compound; symmetry; theory; result
tetragonal RbYS₄; #125; r²SCAN; "average on-site force constant of Rb 31 N/m; average on-site force constant of Y 137 N/m; average on-site force constant of S 132 N/m"
monoclinic Ca₂GaRuO₆; #14; r²SCAN; "average on-site force constant of Ca 127 N/m; average on-site force constant of Ga 234 N/m; average on-site force constant of Ru 565 N/m; average on-site force constant of O 193 N/m"
TaVO4; C2/m; r²SCAN+U; "average on-site force constant of Ta 586 N/m; average on-site force constant of V 303 N/m; average on-site force constant of O 242 N/m"
tetragonal SmBi₂O₄I; #123; r²SCAN; "average on-site force constant of Sm 187 N/m; average on-site force constant of Bi 194 N/m; average on-site force constant of O 142 N/m; average on-site force constant of I 41 N/m"
orthorhombic C₇H₆CuN₄; #63; r²SCAN+rVV10; "average on-site force constant of Cu 243 N/m; average on-site force constant of C 798 N/m; average on-site force constant of N 634 N/m; average on-site force constant of H 225 N/m"
BaLa3Ti4O12; P1; r²SCAN+U; "average on-site force constant of Ba 143 N/m; average on-site force constant of La 152 N/m; average on-site force constant of Ti 297 N/m; average on-site force constant of O 157 N/m"
paralaurionite (lead hydroxychloride); -; r²SCAN+rVV10; "average on-site force constant of Pb 100 N/m; average on-site force constant of O 346 N/m; average on-site force constant of H 275 N/m; average on-site force constant of Cl 35 N/m"
monoclinic MnV₂Se₂S₂; #12; r²SCAN; "average on-site force constant of Mn 63 N/m; average on-site force constant of V 156 N/m; average on-site force constant of Se 143 N/m; average on-site force constant of S 115 N/m"
monoclinic Ba₃Sb₂S₇; #15; r²SCAN+rVV10; "average on-site force constant of Ba 72 N/m; average on-site force constant of Sb 164 N/m; average on-site force constant of S 103 N/m"
KFeS2; C2/c; r²SCAN; "average on-site force constant of K 21 N/m; average on-site force constant of Fe 205 N/m; average on-site force constant of S 119 N/m"
triclinic Sr₃Al₄O₉; #2; r²SCAN; "average on-site force constant of Sr 121 N/m; average on-site force constant of Al 465 N/m; average on-site force constant of O 250 N/m"
tetragonal Ba₂SrRuO₆; #87; r²SCAN; "average on-site force constant of Ba 67 N/m; average on-site force constant of Sr 162 N/m; average on-site force constant of Ru 568 N/m; average on-site force constant of O 144 N/m"
rhombohedral Sb₁₀Se₃; #166; r²SCAN+rVV10; "average on-site force constant of Sb 91 N/m; average on-site force constant of Se 55 N/m"
trigonal W₃MoSe₄S₄; #156; r²SCAN+rVV10; "average on-site force constant of W 408 N/m; average on-site force constant of Mo 382 N/m; average on-site force constant of Se 208 N/m; average on-site force constant of S 216 N/m"
rhombohedral Sb₂Te₂Se; #160; r²SCAN+rVV10; "average on-site force constant of Sb 68 N/m; average on-site force constant of Te 71 N/m; average on-site force constant of Se 53 N/m"
Ca2AgF6; P-1; r²SCAN; "average on-site force constant of Ag 197 N/m; average on-site force constant of Ca 136 N/m; average on-site force constant of F 90 N/m"
monoclinic Ba₅LaO₆; #12; r²SCAN; "average on-site force constant of Ba 85 N/m; average on-site force constant of La 149 N/m; average on-site force constant of O 59 N/m"
orthorhombic KY₂CuS₄; #63; r²SCAN; "average on-site force constant of K 37 N/m; average on-site force constant of Y 132 N/m; average on-site force constant of Cu 64 N/m; average on-site force constant of S 112 N/m"
cubic BiRhS; #198; r²SCAN; "average on-site force constant of Bi 183 N/m; average on-site force constant of Rh 196 N/m; average on-site force constant of S 145 N/m"
Zn2Sn2As3N; C2; r²SCAN; "average on-site force constant of Zn 103 N/m; average on-site force constant of Sn 192 N/m; average on-site force constant of As 153 N/m; average on-site force constant of N 188 N/m"
rock-salt lutetium nitride; -; r²SCAN; "average on-site force constant of Lu 224 N/m; average on-site force constant of N 169 N/m"
hexagonal Dy₃CuGeS₇; #173; r²SCAN; "average on-site force constant of Dy 115 N/m; average on-site force constant of Cu 111 N/m; average on-site force constant of Ge 273 N/m; average on-site force constant of S 136 N/m"
triclinic GeAs₂O₇; #2; r²SCAN; "average on-site force constant of Ge 422 N/m; average on-site force constant of As 778 N/m; average on-site force constant of O 305 N/m"
rhombohedral Li₇UO₆; #146; r²SCAN+U; "average on-site force constant of Li 82 N/m; average on-site force constant of U 537 N/m; average on-site force constant of O 159 N/m"
Ba5Bi3; P63/mcm; r²SCAN+rVV10; "average on-site force constant of Ba 44 N/m; average on-site force constant of Bi 54 N/m"
trigonal YFeTeO₆; #163; r²SCAN+U; "average on-site force constant of Y 177 N/m; average on-site force constant of Fe 271 N/m; average on-site force constant of Te 754 N/m; average on-site force constant of O 226 N/m"
monoclinic AgSnTeO₆; #15; r²SCAN; "average on-site force constant of Ag 137 N/m; average on-site force constant of Sn 413 N/m; average on-site force constant of Te 681 N/m; average on-site force constant of O 227 N/m"
orthorhombic Ca₂ZnBiSb; #36; r²SCAN+rVV10; "average on-site force constant of Ca 63 N/m; average on-site force constant of Zn 65 N/m; average on-site force constant of Bi 84 N/m; average on-site force constant of Sb 101 N/m"
DyWO4Cl; C2/m; r²SCAN; "average on-site force constant of Dy 193 N/m; average on-site force constant of W 1066 N/m; average on-site force constant of O 284 N/m; average on-site force constant of Cl 69 N/m"
MgCo6P4; P-6m2; r²SCAN; "average on-site force constant of Mg 86 N/m; average on-site force constant of Co 204 N/m; average on-site force constant of P 236 N/m"
hexagonal BaReH₉ (barium nonahydridorhenate); #194; r²SCAN; "average on-site force constant of Ba 62 N/m; average on-site force constant of Re 1044 N/m; average on-site force constant of H 104 N/m"
rhombohedral MgSnF₆ (magnesium hexafluorostannate); #148; r²SCAN; "average on-site force constant of Mg 187 N/m; average on-site force constant of Sn 584 N/m; average on-site force constant of F 146 N/m"